First-principles data

In6N3PAs2 [P31m]
functional: GGA-PBEsol
volume of the conventional unit cell (Z = 1): 250.5 Å³

NbTi2MoS8 [P-6m2]
functional: PBE+D3(BJ)
unit-cell volume: 216.6 Å³
number of formula units Z: 1
volume per atom: 18.05 Å³